Task: estimate the LDA result for 2H-silicon carbide in P63mc (hexagonal wurtzite as starting point) (remark: doubtful: it includes the strain energy of another functional's geometry).
Answer: total energy per atom referenced to the zinc-blende (B3) structure 2.36 meV atom⁻¹

Q: What does SevenNet-l3i5 (machine-learned potential) give for wurtzite boron phosphide in P63mc?
A: The total energy per atom referenced to the zinc-blende (B3) structure is 4.12 meV atom⁻¹.